First-principles data

- iridium dioxide (space group Pa-3), N_{O} defect, sublattice concentration 1/16: vdW-DF-C09 density of states within about 0.4 eV of the Fermi level 0.555 states/eV per atom